DFT results

VAg6F12(01-12) in R-3; DFT-r2SCAN; work function: 6.5 eV
BaCuBi2 in P4/nmm; r2SCAN+rVV10; mean Bader charge (Ba): 1.23 e; mean Bader charge (Cu): -0.10 e; mean Bader charge (Bi): -0.57 e
CeSb5 in C2/m; BEEF-vdW; volume: 29 Å³/atom
ScYSe3 in R3, 600 K; r2SCAN+rVV10; frequency below which heat is carried (50%): 39 cm-1; frequency below which heat is carried (90%): 94 cm-1
TaTi2Mg3N6 in C2/m; DFT-r2SCAN; resistivity times mean free path along worst axis: 31.6 ×10⁻¹⁶ Ω m²
Ni12Y2As7(11-20) in P-6, Ni (out of Ni2As) termination above Ni and, on the other side, NiAs (out of Ni2As) termination above NiAs; DFT-r2SCAN; mean surface energy: 1.34 J/m²; mean tensile surface stress averaged over directions: 1.2 N/m
Bi2MgO4 in C2/m, pressurized to 1.5 GPa; DFT-HSE06; lattice constant a: 11.31 Å; lattice constant b: 3.257 Å; lattice constant c: 6.468 Å; density: 8.471 g/cm³; mean distance to the nearest neighbour: 2.136 Å; shortest distance from O to its first shell of neighbours: 2.029 Å
IrCs2BrCl5 in I4mm; r2SCAN+rVV10; electron density of states mass: 8.0 m_e; effective density of conduction states at 300 K: 5.7e+20 per cm³; distance to the next conduction band of its spin: 1.78 eV; hole mass: 4.6 m_e; hole density of states mass: 3.9 m_e; effective density of valence states at 300 K: 1.9e+20 per cm³
La2MgMnO6 in R-3; DFT-HSE06; computed band gap: 4.1 eV
PtCr4Mo in F-43m; DFT-r2SCAN (remark: The state that began with all its spins parallel has lost its moments, and lies 5.5 meV per spin above this order in r2SCAN, which is far less than parallel spins do in the model. So its spins don't follow the model, and none of these values can be relied on); mean spins with what they induce (Cr): 0.77 μB
Gd2MnCo2 in Immm; LDA+U; density of states within about 0.2 eV of the Fermi level: 1.169 states/eV per atom; spin polarisation near the Fermi level: 22.89 %; largest spin moment on one atom: 7.033 μB
glassy zinc hafnium tin oxide (Zn0.74Hf0.15Sn0.11O1.26); r2SCAN with HSE06's shift (remark: a learned potential made the glass); refractive index at 633 nm: 2.046